First-principles data

## LaY3Se4 in P63/mmc
r²SCAN results
lowest principal value of ρe-ph at 300 K from the r2SCAN functional: 47.04 uOhm cm